First-principles data

clinopyroxene magnesium metagermanate in C2/c, Ge antisite on the Mg site (Ge_Mg), 4e site (0, 0.09, 0.25) by r2SCAN with HSE06 band edges (remark: further charges may be stable) => zero-phonon energy for hole capture at a centre of charge 0 3.23 eV, lattice reorganization energy λ (h⁺ capture, initial q = 0) 1.20 eV, average vibrational quantum for hole capture by a center of charge 0 64 meV, Huang–Rhys factor S (lower bound, hole capture, q = 0) 18.8, Eem (radiative h⁺ capture, initial charge 0) 2.03 eV
rhombohedral SnGe4SiN8 in R3m by HSE06 => calculated E_gap 2.83 eV